Calculated properties

BaB$_{12}$H$_{12}$ in P31c, T/K = 300 / r²SCAN / percentage ratio of third-order to harmonic forces under classical thermal sampling 15
Fe$_{2}$(SO$_{4}$)$_{3}$ in R$\bar{3}$, T/K = 300 / r2SCAN+U / percentage ratio of third-order to harmonic forces under classical thermal sampling 14
CdSO4·H2O in P21/c, No. 14, at 300 kelvin / r²SCAN / percentage ratio of third-order to harmonic forces under classical thermal sampling 15
PtSe$_{2}$O$_{5}$ in C2/c, T/K = 300 / r2SCAN+rVV10 / percentage ratio of third-order to harmonic forces under classical thermal sampling 15 / percent of heat-carrying phonon scattering due to four-phonon processes 10 / percentage contribution of tunneling to thermal conductivity 4
orthorhombic LaGaO3 in Pnma, at 600 K / r²SCAN / percentage ratio of third-order to harmonic forces under classical thermal sampling 20 / percent of heat-carrying phonon scattering due to four-phonon processes 15 / percentage contribution of tunneling to thermal conductivity 29
BiIrS in P2$_{1}$3, T/K = 600 / r²SCAN / percentage ratio of third-order to harmonic forces under classical thermal sampling 18 / percent of heat-carrying phonon scattering due to four-phonon processes 10 / percentage contribution of tunneling to thermal conductivity 1
Li$_{2}$GeO$_{3}$ in Cmc2$_{1}$, T/K = 600 / r²SCAN / percentage ratio of third-order to harmonic forces under classical thermal sampling 25 / percent of heat-carrying phonon scattering due to four-phonon processes 12 / percentage contribution of tunneling to thermal conductivity 10
CrVO4-type TlPO$_{4}$, T/K = 600 / r²SCAN / percentage ratio of third-order to harmonic forces under classical thermal sampling 19 / percent of heat-carrying phonon scattering due to four-phonon processes 31 / percentage contribution of tunneling to thermal conductivity 23
Ca$_{5}$V$_{3}$O$_{12}$F in P$\bar{1}$, T/K = 300 / r²SCAN / percentage ratio of third-order to harmonic forces under classical thermal sampling 15 / percent of heat-carrying phonon scattering due to four-phonon processes 20 / percentage contribution of tunneling to thermal conductivity 64
Ca$_{2}$ScOsO$_{6}$ in P2$_{1}$/c, T/K = 300 / r²SCAN / percentage ratio of third-order to harmonic forces under classical thermal sampling 15 / percent of heat-carrying phonon scattering due to four-phonon processes 7 / percentage contribution of tunneling to thermal conductivity 7
double perovskite LiLa$_{2}$RuO$_{6}$, T/K = 300 / r²SCAN / percentage ratio of third-order to harmonic forces under classical thermal sampling 16 / percent of heat-carrying phonon scattering due to four-phonon processes 5 / percentage contribution of tunneling to thermal conductivity 11
SrGa$_{2}$P$_{2}$ in P6$_{3}$/mmc, T/K = 300 / r²SCAN / percentage ratio of third-order to harmonic forces under classical thermal sampling 17 / percent of heat-carrying phonon scattering due to four-phonon processes 7 / percentage contribution of tunneling to thermal conductivity 1
MgNb2S4 in Pnnm, at 300 K / r²SCAN / percentage ratio of third-order to harmonic forces under classical thermal sampling 13 / percent of heat-carrying phonon scattering due to four-phonon processes 3 / percentage contribution of tunneling to thermal conductivity 1
SrRuN3 in P2/m, at 600 K / r²SCAN / percentage ratio of third-order to harmonic forces under classical thermal sampling 25 / percent of heat-carrying phonon scattering due to four-phonon processes 16 / percentage contribution of tunneling to thermal conductivity 16
YNbRh2Bi2 in Pmn21, at 300 K / r²SCAN / percentage ratio of third-order to harmonic forces under classical thermal sampling 15 / percent of heat-carrying phonon scattering due to four-phonon processes 4 / percentage contribution of tunneling to thermal conductivity 2
MgZnSi$_{2}$O$_{6}$ in C2/c, T/K = 600 / r²SCAN / percentage ratio of third-order to harmonic forces under classical thermal sampling 18 / percent of heat-carrying phonon scattering due to four-phonon processes 16 / percentage contribution of tunneling to thermal conductivity 22
GdNiSb in F$\bar{4}$3m, T/K = 600 / r²SCAN / percentage ratio of third-order to harmonic forces under classical thermal sampling 20 / percent of heat-carrying phonon scattering due to four-phonon processes 16 / percentage contribution of tunneling to thermal conductivity 4
Sr$_{2}$BiGaS$_{5}$ in Cmc2$_{1}$, T/K = 300 / r2SCAN+rVV10 / percentage ratio of third-order to harmonic forces under classical thermal sampling 20 / percent of heat-carrying phonon scattering due to four-phonon processes 11 / percentage contribution of tunneling to thermal conductivity 10
Hg$_{2}$WO$_{4}$ in C2/c, T/K = 300 / r2SCAN+rVV10 / percentage ratio of third-order to harmonic forces under classical thermal sampling 15 / percent of heat-carrying phonon scattering due to four-phonon processes 17 / percentage contribution of tunneling to thermal conductivity 7
YSc3O6 in P21/m, at 300 K / r²SCAN / percentage ratio of third-order to harmonic forces under classical thermal sampling 13 / percent of heat-carrying phonon scattering due to four-phonon processes 4 / percentage contribution of tunneling to thermal conductivity 10
CaMg3(CO3)4 in R32, at 300 K / r²SCAN / percentage ratio of third-order to harmonic forces under classical thermal sampling 13
CsLiCl$_{2}$ in C2/c, T/K = 300 / r2SCAN+rVV10 / percentage ratio of third-order to harmonic forces under classical thermal sampling 30 / percent of heat-carrying phonon scattering due to four-phonon processes 14 / percentage contribution of tunneling to thermal conductivity 31
Nd$_{2}$MgSnO$_{6}$ in P2$_{1}$/c, T/K = 600 / r²SCAN / percentage ratio of third-order to harmonic forces under classical thermal sampling 21 / percent of heat-carrying phonon scattering due to four-phonon processes 11 / percentage contribution of tunneling to thermal conductivity 20
NaReO4 in I41/a, at 300 K / r²SCAN / percentage ratio of third-order to harmonic forces under classical thermal sampling 14 / percent of heat-carrying phonon scattering due to four-phonon processes 21